* praseodymium nickel boride (PrNi12B6) in Cmc2_1, orthorhombic: r²SCAN cell volume V 766.8 Å³, number of formula units Z 4
* calcium thallium silicide (CaTl2Si2) in P4mm, tetragonal: GGA-PBE cell volume V (5 atoms) 149.9 Å³
* ordered ZnSe0.625S0.125Te0.25 in F222, orthorhombic: PET-MAD-S 1.6 (machine-learned potential) cell volume V (64 atoms) 1276 Å³, volume per atom 19.94 Å³
* InReO4F2 in P-1: r²SCAN+rVV10 cell volume V 230.4 Å³, number of formula units Z 2
* cadmium indium bismuth telluride (CdInBiTe) in R3m, rhombohedral: SG4 cell volume V (hexagonal axes, Z = 3) 433.5 Å³
* RbSbSe2 in R-3m: r²SCAN cell volume V (hexagonal axes, 12 atoms) 372.4 Å³, volume per atom 31.03 Å³
* Mg-Y-Zn-Pb compound MgYZn2Pb in I-4m2, tetragonal: r²SCAN cell volume V (10 atoms) 215.6 Å³, volume per atom 21.56 Å³
* Th-Pd compound ThPd3 in I4/mmm, tetragonal: r²SCAN cell volume V 149.2 Å³, number of formula units Z 2
* Ga4Se2TeS3 in P1, triclinic: PET-OMat-S (machine-learned potential) cell volume V 257.8 Å³, number of formula units Z 1, volume per atom 25.78 Å³
* CuAu-I ordered GaInAs2 in P-4m2: PET-OMAD-S (machine-learned potential) cell volume V (4 atoms) 101.7 Å³, volume per atom 25.42 Å³
* VSe2 in R3m: rVV10 cell volume V (hexagonal axes, Z = 3) 188.3 Å³
* cesium thorium chloride (Cs2ThCl6) in Fm-3m, cubic: r²SCAN+rVV10 cell volume V 1198 Å³, number of formula units Z 4